Calculated properties

crystal & symmetry & theory & exfoliation energy without layer relaxation [meV Å⁻²] & interlayer d-spacing of the bulk [Å] & shortest interlayer contact [Å] \\
\hline
triclinic AlCl5Hg & P-1 & r²SCAN+rVV10 & 19.0 & 6.70 & 2.97 \\